Calculated properties

crystal  system  functional  drift mobility along the a axis at 300 K [cm2/V·s]  carrier drift mobility in the c direction at 300 K [cm2/V·s]
cadmium tin phosphide chalcopyrite  electron carriers  PBEsol on HSE06 bands  5300  6100